Nb2V4InSn [P4/mmm, No. 123] by DFT (PBEsol) -> shear elastic modulus 53 GPa, E 142 GPa
Te2SeSO8 [Cm, No. 8], -0.5% uniaxial strain along [010] by G0W0+BSE -> binding energy of the lowest Q = 0 exciton 0.515 eV, photon energy of the first optically allowed exciton resonance 4.419 eV, BSE refractive index at 589 nm 2.210
melt-quenched amorphous Ge–As–Se (34 at.% Ge, 26 at.% As and 40 at.% Se) by r2SCAN+rVV10 (remark: a learned potential made the glass; this method failed its lab check; its conductivities tend to be low) -> thermal conductivity (Allen-Feldman, 300 K) 0.181 W/mK, coefficient of thermal diffusivity at 300 K 0.124 mm²/s
RbAgSnBi2 [Pnma], no spin by DFT (r2SCAN) -> cell volume per atom 36.0 Å3/atom